First-principles data

Task: estimate the PBEsol+DMFT result for Ti$_{12}$Cu$_{3}$Ni [I4/mmm].
Answer: largest screened d-shell local moment in the paramagnetic phase 0.184 Bohr magnetons, max. instantaneous d moment 1.683 Bohr magnetons and quasiparticle mass enhancement 1/Z 1.209